{"formula": "Zn₅Se₄S", "sg": "R3m", "case": "antisite sulfur on the selenium sublattice (S_Se), 3a site, fractional coordinates 0, 0, 0.95, growth limit where the defect forms most readily", "xc": "r2SCAN with HSE06 band edges", "formation energy E_f of the defect with charge 0 for a Fermi level at the top of the valence band [eV]": 0.08}
{"formula": "In(101) on MgTiO3(0001) (ilmenite structure)", "xc": "r2SCAN+rVV10 with HSE06 band edges", "n-type barrier height [eV]": 1.78}
{"formula": "Sr₃Ra₃S₅O", "sg": "Cm", "xc": "HSE06", "remark": "doubtful: it includes the strain energy of another functional's geometry", "E_form [eV/atom]": -2.18}
{"formula": "Ga₂CrV₃C₂", "sg": "P3m1", "xc": "r2SCAN", "C11 [GPa]": 328, "C12 [GPa]": 70.9, "C13 [GPa]": 106, "C33 [GPa]": 298, "C44 [GPa]": 138, "C14 [GPa]": 4.6}
{"formula": "ZnCd₄Se₅", "sg": "R3m", "case": "fluorine replacing selenium (F_Se), at (0, 0, 0.65), Wyckoff 3a", "xc": "r2SCAN+rVV10 with HSE06 band edges", "remark": "further charges may be stable", "(+1/-1) transition level above the valence band [eV]": 1.47, "(+1/-1) transition level below the conduction band [eV]": 0.10}
{"formula": "CdMgS₂", "sg": "P4̄m2", "xc": "r2SCAN", "refractive index for light polarized perpendicular to the c axis": 2.133, "n (E ∥ c)": 2.119}
{"formula": "U₂LiK₂S₆", "sg": "C2/m", "xc": "r2SCAN+rVV10", "U–S nearest-neighbor distance [Å]": 2.65, "Li–S nearest-neighbor distance [Å]": 2.72, "K–S nearest-neighbor distance [Å]": 3.17}
{"formula": "Y₈C₃NS₄", "sg": "R3̄m", "xc": "r2SCAN", "incompressibility [GPa]": 115}
{"formula": "CuGeAsS", "sg": "R3m", "xc": "r2SCAN with spin-orbit coupling", "Eg (r2SCAN+SOC) [eV]": 0.00}
{"formula": "InPbIO₆", "sg": "P312", "xc": "r2SCAN", "number of electrons in occupied 5p states per In atom": 0.7, "mean energy of the filled indium 5p states measured from the valence band edge [eV]": -4.11, "number of electrons in occupied 5p states per I atom": 1.5, "mean energy of the filled iodine 5p states measured from the valence band edge [eV]": -6.48, "number of electrons in occupied 2p states per O atom": 4.9, "mean energy of the filled oxygen 2p states measured from the valence band edge [eV]": -2.90}
{"formula": "GaCdON", "sg": "Pca2₁", "case": "cobalt replacing gallium (Co_Ga), at the chemical potentials of the host's decomposition phases", "xc": "r2SCAN with HSE06 band edges", "formation energy E_f of the defect with charge +3 for a Fermi level at the top of the valence band [eV]": 0.27, "formation energy E_f of the defect with charge +2 for a Fermi level at the top of the valence band [eV]": -0.09, "formation energy E_f of the defect with charge +1 for a Fermi level at the top of the valence band [eV]": 0.29, "formation energy E_f of the defect with charge 0 for a Fermi level at the top of the valence band [eV]": 1.34, "formation energy E_f of the defect with charge -1 for a Fermi level at the top of the valence band [eV]": 3.43}
{"formula": "face-centered cubic Pd(100)/monoclinic V₂Se₉(110)", "xc": "r2SCAN+rVV10", "minimum distance across the interface d_min [Å]": 2.34, "interface dipole Δ [eV]": 0.05}
{"formula": "Cs2Cu3SnF12", "sg": "P21/c", "xc": "r2SCAN+U", "electric field gradient Vzz at Cs [×10²¹ V/m²]": -2.66, "Cs-site field-gradient asymmetry parameter": 0.62, "Cs quadrupolar coupling constant CQ (absolute value) [MHz]": 0.221, "highest zero-field quadrupole resonance frequency of the Cs nuclei [MHz]": 0.045, "electric field gradient Vzz at Sn [×10²¹ V/m²]": 2.14, "Sn-site field-gradient asymmetry parameter": 0.27}
{"formula": "SrAgF4", "sg": "C2/m", "case": "at 300 K", "xc": "r2SCAN", "phonon thermal conductivity (κph) [W/(m·K)]": 3.2, "κL (isotopically pure) [W/(m·K)]": 3.2, "phonon thermal conductivity κph in grains of size 100 nm [W/(m·K)]": 2.4, "lattice thermal diffusivity αL [mm²/s]": 1.3, "isochoric volumetric heat capacity [MJ/(m³ K)]": 2.40, "anharmonic phonon linewidth as a percentage of phonon frequency (weighted by heat capacity)": 4.3}
{"formula": "P42/nmc HfO2(101) on P-3m1 Ge2As2Te5(0001)", "xc": "r2SCAN+rVV10", "W_sep [J m-2]": 0.35, "minimum distance across the interface d_min [Å]": 3.05, "interface dipole Δ [eV]": 0.72}
{"formula": "GaAlSb₂O₈", "sg": "P2", "xc": "PBEsol", "average volume per atom [Å3/atom]": 10.4}